crystal	symmetry	system	functional	remark	result	experiment
Al8Ga2Pd3	Cmmm	-	r2SCAN meta-GGA	-	shear modulus G 40.7 GPa; elastic modulus 108 GPa; lateral contraction ratio ν 0.33; crystal density 5.14 g/cc; bulk modulus 104 GPa; universal elastic anisotropy (A_U) 1.8	-
HfTiAl2	P4/mmm	-	HSE06 hybrid DFT	doubtful: it includes the strain energy of another functional's geometry	formation enthalpy -0.4 eV atom⁻¹	-
PbCa3I8	R-3m	-	r2SCAN+rVV10	-	formation energy relative to the convex hull 2 meV/atom; cohesive energy (E_coh) 3.35 eV atom⁻¹; crystal density 4.52 g/cc; heat of formation with spin-orbit effects included -1.531 eV atom⁻¹	-
InPdTe2	P-3m1	-	r2SCAN+rVV10	-	crystal density 6.69 g/cc; signed distance to the hull of all other phases (positive above) 92 meV/atom; cohesive energy (E_coh) 3.36 eV atom⁻¹; N(E_F) 0.26 per eV per atom	-
FeB2F8 (1 1 0) surface	C2/m	outermost layer F, subsurface F and B, from the bulk band edges	HSE06 hybrid DFT	-	E_vac − E_VBM 8.3 eV	-
UCr2Se6	C2/m	-	r2SCAN+rVV10	-	net spin moment 0.7 Bohr magnetons per atom	-
Ni4DyAs2	P4_2/mnm	-	r2SCAN meta-GGA	-	formation enthalpy -0.7 eV atom⁻¹	-
ZnCaKF6	Imma	-	r2SCAN meta-GGA	-	formation energy relative to the convex hull 43 meV/atom; cohesive energy (E_coh) 4.03 eV atom⁻¹; crystal density 3.27 g/cc	-
HfNbO4	I41md	-	HSE06 hybrid DFT	-	magnitude of the largest Nb magnetic moment within atomic spheres 0.47 μB	-
AlZnYCa	F-43m	-	r2SCAN meta-GGA	-	incompressibility 52 GPa	-
CrZnO4	Cmcm	-	r2SCAN meta-GGA	without LO-TO splitting	ω_max(Γ) 983 1/cm	-
alpha-NaSbS2	-	free holes	r2SCAN + spin-orbit coupling	-	(PF/τ)_max (300 K, abs(S) ≥ 100 μV/K) 2.9 ×10¹⁰ W/(m K² s); (PF/τ)_max (600 K, abs(S) ≥ 100 μV/K) 8.2 ×10¹⁰ W/(m K² s); (PF/τ)_max (900 K, abs(S) ≥ 100 μV/K) 22 ×10¹⁰ W/(m K² s)	-
ScFrPo2	P6_3/mmc	-	r2SCAN+rVV10	-	electron effective mass 0.62 mₑ	-
BaMgC2O6	R-3c	-	r2SCAN+U, scaled to measurement	-	r2SCAN+U-derived photon energy of Mn(II) emission 1.90 eV	-
GaCuTeSe	Cc	-	HSE06 + spin-orbit coupling	-	intrinsic σ/τ at 900 K 0.0015 ×10¹⁸ per Ω m s	-
GaYCO	R-3m	constrained to the YAlCO lattice	r2SCAN meta-GGA	-	calculated direct gap E_g,dir 2.029 eV	-
InPt4Gd	F-43m	-	r2SCAN meta-GGA	-	crystal density 15.89 g/cc; signed distance to the hull of all other phases (positive above) 9 meV/atom; cohesive energy (E_coh) 5.72 eV atom⁻¹; N(E_F) 0.55 per eV per atom	-
rutile SnO2	P42/mnm	-	r2SCAN+D4	-	formation enthalpy -1.9 eV atom⁻¹	formation enthalpy = -580.7 kJ/mol (tetragonal, 298 K)
LiSrCeS3	Pnma	-	r2SCAN meta-GGA	-	electron effective mass along [100] 3.3 mₑ; electron effective mass along c 3.4 mₑ; electron effective mass along the b axis 3.6 mₑ	-
triclinic WO3	P-1	-	r2SCAN with HSE06 band edges	-	n-type doping limit (E_CBM − E_F) -1.00 eV	-
C4H6AgN3O3S	P-1	-	r2SCAN+rVV10	-	formation energy relative to the convex hull 458 meV/atom; cohesive energy (E_coh) 4.24 eV atom⁻¹; crystal density 2.51 g/cc	-
tetragonal magnesium fluoride (110)/cubic ruthenium ditelluride (110)	-	-	r2SCAN+rVV10 with HSE06 band edges	-	valence band offset of MgF2 with respect to RuTe2 -5.85 eV; conduction band offset of MgF2 with respect to RuTe2 3.08 eV	-
Al3O3N	R-3m	-	r2SCAN meta-GGA	-	phonon cutoff frequency 999 1/cm; highest zone-center longitudinal optical phonon frequency 999 1/cm; average phonon wavenumber 500 1/cm; Debye temperature from the mean phonon frequency 960 K; largest phonon DOS gap 0 1/cm; zero-point vibrational energy 93.0 meV/atom	-
TiInCoS3 (0 0 1) surface	P2_1/m	outermost layer S, subsurface TiS	r2SCAN meta-GGA	-	mean of the two principal surface stresses (tension positive) 0.7 N/m	-